Compound; Space group; System; Method; Remark; Result; lab value
LiPd (10-10) on a PrH2 (111) substrate; -; -; r2SCAN+rVV10; -; "work of separation (WoS) 2.19 J m-2; shortest interatomic distance across the interface 1.74 Å; work function of the film minus that of the substrate 1.65 eV"; -
LaIn7; Fm-3m; -; DFT-r2SCAN; -; "CIELAB lightness L* 92; CIELAB red-green coordinate a* 0.00; yellowness (b*) 4; CIE 1976 a,b chroma 4"; -
CaFeNiSi2; C2; -; vdW-DF2; doubtful: it includes the strain energy of another functional's geometry; total energy with respect to the I-4m2-ordered phase -2.641 meV/atom; -
Rb2LiPaTe4; P2/m; -; r2SCAN+rVV10 shifted to the HSE06 gap; -; "long-wavelength index of refraction 2.53; high-frequency dielectric constant 6.41; n at 589 nm 2.87; birefringence in the long-wavelength limit 0.312; refractive-index anisotropy at 589 nm 0.802; photon energy hν at the 1 per micron onset of direct absorption 1.78 eV"; -
CoPt2; Cmcm; -; DFT-r2SCAN; -; calculated band-gap energy 0.0 eV; -
Mn2FeGeN; P4/mmm; -; DFT-r2SCAN; -; "NN Fe–N separation 1.89 Å; NN Mn–N separation 2.01 Å; NN Mn–Ge separation 2.76 Å"; -
Ag2CrF8; P-1; -; DFT-HSE06; -; calculated band-gap energy 1.9 eV; -
MnCrO3; P-1; absolute temperature 600 K; r2SCAN+U; -; "median free path of the heat carriers 27 nm; median heat-carrier speed 4.0 km/s; median phonon lifetime (heat-carrying modes) 5.8 ps"; -
Ir2RhCu21; P2/m; -; HSE12; -; mean atomic volume 12 A^3/atom; -
ScSb3Te6; R-3m; Sc_i defect, growth conditions giving the lowest defect formation energy; r2SCAN+rVV10 with HSE06 band edges; further charges may be stable; "defect formation energy of the +3 charge state for E_F at the valence band edge 0.16 eV; defect formation energy of the +2 charge state for E_F at the valence band edge 1.03 eV"; -
FeCo3B2; Fmm2; -; PBEsol+DMFT; -; calculated band-gap energy 0.0 eV; -
CaCu2S2; P-3m1; -; strained cells' stresses (r2SCAN+rVV10); -; P-wave modulus (AMSET input) 138 GPa; -
Y2Au5Zn3; Cmc2_1; -; DFT-r2SCAN; -; resistivity–mean free path product along the worst axis 44.9 ×10⁻¹⁶ Ω m²; -
(NH4)2CrO4; C2/m; -; r2SCAN+rVV10 shifted to the HSE06 gap; -; "long-wavelength index of refraction 1.83; high-frequency dielectric constant 3.34; n at 589 nm 1.88; birefringence in the long-wavelength limit 0.020; refractive-index anisotropy at 589 nm 0.021; Abbe number 21"; refractive index = 1.716 (at 589 nm, least principal value)
stranskiite (CuZn2(AsO4)2); -; -; DFT-r2SCAN; -; "pressure derivative of the highest mode frequency 3.1 cm-1/GPa; Grüneisen parameter of the highest-frequency mode 0.27; lowest mode Grüneisen parameter γ_i, excluding modes below 50 cm-1 -0.4; bulk modulus B 78 GPa"; -
Ga4SnSb2Te; I-42m; -; r2SCAN, on the structure from HSEsol; -; optical relative permittivity at the r²SCAN level 15.27; -